Calculated properties

Q: What does r²SCAN give for intermetallic TaNiIrAl (space group F-43m)?
A: The average spin moment per Ni atom including induced moments is 0.90 Bohr magnetons.

Q: What does r2SCAN with spin–orbit coupling give for valence-band holes in Ge2O6Si (space group C2/c)?
A: The highest power factor normalised by the relaxation time at 300 K is 17 ×10¹⁰ W/(m K² s), the highest power factor normalised by the relaxation time at 600 K is 20 ×10¹⁰ W/(m K² s) and the highest power factor normalised by the relaxation time at 900 K is 21 ×10¹⁰ W/(m K² s).

When LaMnO3 (O'-orthorhombic) is measured, the Curie-Weiss temperature is 52 K (single crystal, fit below Jahn-Teller transition, 300-500 K). When LaMnO3 (phase not stated) is measured, the Curie temperature is 170 K (nonstoichiometric, 18% Mn4+, neutron diffraction).
Q: What does r²SCAN give for LaMnO3 (space group C2/c)?
A: The Curie temperature is 535 K, the mean-field critical temperature is 731 K and the Curie–Weiss temperature is 731 K.

Task: estimate the r²SCAN result for intermetallic Sc8InAl2 (space group Immm).
Answer: magnetization M 0.00 Bohr magnetons per atom